Simulation summary

Within r2SCAN+U, K2VF6 (space group C2/m, monoclinic) is found to have a nearest neighbours (V–F) of 1.84 Å and a nearest neighbours (K–F) of 2.80 Å.
Within r2SCAN+rVV10 with HSE06 band edges, β-TeO3(01-12) on orthorhombic GeAsSe(001), fit 2 is found to have a valence offset (film less substrate) of -1.43 eV and a conduction offset (film less substrate) of -0.561 eV.
O interstitial at the C54-TiSi2(311)/Si(111) interface (0.43×10¹⁴ per cm²) was studied in DFT-r2SCAN (remark: an idealized interface; this method failed its lab check), where its shift of the electron barrier (doped less clean) equals -0.02 eV.
Within DFT-HSE06, the B–vacancy complex (B(C)–Vac(Si)) in 3C-SiC (space group F-43m, cubic) (remark: B_C–v_Si(+1) can rearrange into a lower defect; shallow levels aren't counted) is found to have a highest stable charge of 1 e.
A Fe dopant on a Mg site in Ca–Mg–Si–O glass (10 at.% Ca, 10 at.% Mg, 20 at.% Si and 60 at.% O) (mean over sites, Fermi level at the valence band's top, against bcc Fe and hcp Mg) was studied in DFT-r2SCAN (remark: the same calculation in HSE06 failed its lab check; a learned potential made the glass), where its formation energy (charge +2) equals 1.94 eV, its formation energy (charge +1) equals 1.69 eV, its formation energy (charge 0) equals 3.52 eV and its formation energy (charge -1) equals 7.67 eV.
NaRh6Sb4 (space group P-6m2) was studied in r2SCAN+rVV10, where its bulk modulus equals 160 GPa.
ZrO2 (space group Pnma) (at 600 K) was studied in DFT-r2SCAN, where its lattice thermal conductivity within one 100 nm grain (a) equals 4.2 W/(m K), its lattice thermal conductivity within one 100 nm grain (b) equals 5.3 W/(m K) and its lattice thermal conductivity within one 100 nm grain (c) equals 4.3 W/(m K).
Within HSE06, without spin-orbit coupling, Zn3BeS4 (space group I-42m, tetragonal) (wavelength: 355, thickness: 2000, diameter: 50, bias: 3, gap: HSE06, bands: semilocal) is found to have a calculated band gap in the photodiode of 4.01 eV.